Calculated properties

PBEsol predicts that CoS2O7 in C2 has a width W of the frontier d bands of 1.16 eV, a strongest hopping in the frontier d bands of 0.124 eV and a spread of the frontier d orbitals' levels of 0.68 eV.